At the r2SCAN level, Ca4Ni7In6 [Im-3m] shows a total magnetic moment of 0.00 μB/formula unit.
At the PBEsol level, cubic Ti<sub>2</sub>NbSn [#225] shows a total magnetic moment per formula unit of 0.00 Bohr magnetons.
According to r²SCAN+D4, GeF2 [Pnma] has a total magnetic moment per formula unit of 0.00 Bohr magnetons.
At the r²SCAN+rVV10 level, Cs2KSc3Hf2S10 [C2/m] shows a magnetic moment of 0.00 μB/formula unit.
At the PBEsol level, hexagonal V<sub>3</sub>SiC<sub>2</sub> [#194] shows a total magnetic moment of 0.00 μB per formula unit.
According to PBEsol, Heusler FeCo<sub>2</sub>In has a total spin moment of 5.09 μB/formula unit.
According to r²SCAN+U, cubic Mg<sub>6</sub>NiO<sub>8</sub> [#225] has a total spin moment of 0.00 μB per formula unit.
At the r²SCAN+U level, Na2HgNiF7 [Imma] shows a total magnetic moment of 0.00 μB per formula unit.